Cu$_{2}$Ti$_{3}$O$_{8}$ in C2/m | r2SCAN meta-GGA | volume of the unit cell 282.1 Å³ | number of formula units Z 2
ZrNb$_{5}$N$_{6}$ in R32 | DFT (PBEsol) | volume of the unit cell (hexagonal axes, Z = 3) 390.9 Å³
Cr$_{2}$RhIr in Cmmm | r2SCAN meta-GGA | volume of the unit cell (Z = 2) 108.9 Å³ | volume per atom 13.61 Å³
PrCo2Al8 in Pbam | r2SCAN meta-GGA | volume of the unit cell 709.3 Å³ | number of atoms in the cell 44
Ga2MoWO8F2 in P-4m2 | r2SCAN meta-GGA | volume of the unit cell 183.0 Å³ | number of formula units Z 1
AlB2-type beryllium diboride | r2SCAN meta-GGA | volume of the unit cell (3 atoms) 21.39 Å³
Ta$_{7}$NbPb in Imm2 | DFT (PBEsol) | volume of the unit cell 329.6 Å³ | number of formula units Z 2 | volume per atom 18.31 Å³
ReCoGe2 in P21 | PET-OMat-S (machine-learned potential) | volume of the unit cell (8 atoms) 112.7 Å³
ordered Sc$_{0.5}$Ga$_{0.5}$N in C2/m | PET-OMAD-S (machine-learned potential) | volume of the unit cell 248.3 Å³ | number of atoms in the cell 24
α-quartz SiO2 in P3121 | PET-OMat-S+D3(BJ) (machine-learned potential) | volume of the unit cell 113.8 Å³ | number of atoms in the cell 9
Lu2HfO5 in Cmcm | PET-MAD-S 1.6 (machine-learned potential) | volume of the unit cell (Z = 4) 472.6 Å³
W$_{3}$Se$_{4}$ in R$\bar{3}$ | r2SCAN+rVV10 | volume of the unit cell (hexagonal axes) 894.6 Å³ | number of atoms in the cell 42
Pd$_{3}$AuCd$_{4}$ in P4/mmm | r2SCAN meta-GGA | volume of the unit cell (8 atoms) 139.3 Å³
RuW2N3 in R32 | OFR2 | volume of the unit cell (hexagonal axes, Z = 6) 364.3 Å³
Ag3BiTe4 in I-42m | vdW-DF-cx | volume of the unit cell (16 atoms) 547.6 Å³
ordered In$_{0.5}$Al$_{0.5}$HfO$_{3}$ in P4/mmm | DFT (PBEsol) | volume of the unit cell 131.0 Å³ | number of atoms in the cell 10